Q: What does r2SCAN+rVV10 give for tetragonal Fe2RaSe4 (I4/m) (at 300 K)?
A: The lattice thermal conductivity is 1.3 W/(m K), the isotopically pure lattice thermal conductivity is 1.4 W/(m K), the lattice thermal conductivity in 100 nm grains is 1.1 W/(m K), the lattice thermal diffusivity is 0.88 mm²/s, the isochoric heat capacity is 1.51 MJ/(m³ K) and the heat capacity weighted anharmonic linewidth percent of frequency is 3.1.